First-principles data

r2SCAN+rVV10 with HSE06 band edges run on rhombohedral Ba3Al3As5 [R-3c], barium interstitial (remark: further charges may be stable) finished: unpaired electrons (charge +2) = 0.00, unpaired electrons (charge +1) = 1
r2SCAN with HSE06 band edges run on orthorhombic Ti3Sn7O20 [Cmmm], tin-site aluminum, 2c site (0.5, 0, 0.5) (remark: further charges may be stable) finished: unpaired electrons (charge 0) = 1, unpaired electrons (charge -1) = 0.00
r2SCAN with HSE06 band edges run on Al5C3N [P63/mmc], interstitial N finished: unpaired electrons (charge +2) = 1, unpaired electrons (charge +1) = 0.00, unpaired electrons (charge 0) = 1, unpaired electrons (charge -1) = 0.00
r2SCAN with HSE06 band edges run on triclinic La2W2O9, antisite lanthanum on the tungsten sublattice, Wyckoff 2i, at 0.34 0.35 0.8 in direct coordinates finished: unpaired electrons (charge +3) = 0.00, unpaired electrons (charge +2) = 1, unpaired electrons (charge +1) = 0.00, unpaired electrons (charge 0) = 1, unpaired electrons (charge -3) = 0.00
r2SCAN with HSE06 band edges run on Ag2InGaS4 [I-4], Cr on Ga's site (remark: further charges may be stable) finished: unpaired electrons (charge +1) = 2, unpaired electrons (charge 0) = 3, unpaired electrons (charge -1) = 4
r2SCAN with HSE06 band edges run on trigonal LaPdSbO6 [P312], antisite palladium on the antimony sublattice finished: unpaired electrons (charge +1) = 2, unpaired electrons (charge 0) = 1, unpaired electrons (charge -1) = 0.00
r2SCAN with HSE06 band edges run on hexagonal La3CuGeS7 [P63], sulfur-site nitrogen, 6c site (0.11, 0.59, 0.73) (remark: further charges may be stable) finished: unpaired electrons (charge 0) = 1, unpaired electrons (charge -1) = 0.00
r2SCAN with HSE06 band edges run on tetragonal Ag2MgGeS4 [I-4], antisite silver on the magnesium sublattice (remark: further charges may be stable) finished: unpaired electrons (charge 0) = 1, unpaired electrons (charge -1) = 0.00
r2SCAN with HSE06 band edges run on 6H-zinc monosulfide, vacancy on the zinc sublattice, Wyckoff site 2b, x = 1/3, y = 2/3, z = 0.83 (remark: further charges may be stable) finished: unpaired electrons (charge +2) = 0.00, unpaired electrons (charge -1) = 1, unpaired electrons (charge -2) = 0.00
r2SCAN+rVV10 with HSE06 band edges run on tetragonal Cd2SeS [P-4m2], selenium-site nitrogen (remark: further charges may be stable) finished: unpaired electrons (charge 0) = 1, unpaired electrons (charge -1) = 0.00
r2SCAN with HSE06 band edges run on triclinic Sc11Nb3O24 [P1], vacancy on the oxygen sublattice, 1a (0.31, 0.76, 0.12) (remark: further charges may be stable) finished: unpaired electrons (charge +2) = 0.00, unpaired electrons (charge +1) = 1
r2SCAN+rVV10 with HSE06 band edges run on orthorhombic BaHgSe2 [Pmc21], antisite barium on the mercury sublattice, on the 2b lattice site at 0.5, 0.14, 0.51 finished: unpaired electrons (charge +1) = 1, unpaired electrons (charge 0) = 0.00
r2SCAN with HSE06 band edges run on tetragonal Ag2AlBSe4 [I-4], vacancy on the boron sublattice (remark: further charges may be stable) finished: unpaired electrons (charge 0) = 1, unpaired electrons (charge -1) = 0.00, unpaired electrons (charge -2) = 1, unpaired electrons (charge -3) = 0.00
r2SCAN with HSE06 band edges run on kesterite Ag2ZnGeS4 [I-4], Ag on Zn's site (remark: further charges may be stable) finished: unpaired electrons (charge 0) = 1, unpaired electrons (charge -1) = 0.00
r2SCAN with HSE06 band edges run on zinc aluminate spinel, aluminum interstitial finished: unpaired electrons (charge +3) = 0.00, unpaired electrons (charge +2) = 1, unpaired electrons (charge +1) = 0.00
r2SCAN+rVV10 with HSE06 band edges run on tetragonal tungsten tetrabromide oxide (WOBr4) [I4], tungsten-site niobium (remark: further charges may be stable) finished: unpaired electrons (charge 0) = 1, unpaired electrons (charge -1) = 0.00